1. PbSr₃Te₄ (P4/mmm): DFT-PBEsol unit cell volume 283.6 Å³, number of atoms in the cell 8
2. La2RuAlO6 (I4/m): MACE-MPA-0 (machine-learned potential) cell volume V (Z = 2) 238.9 Å³
3. Ga2PAs (P3m1): DFT-PBE cell volume (4 atoms) 88.93 Å³
4. BaO₂SSn (P4/mmm): DFT (LDA) cell volume 87.69 Å³, number of formula units Z 1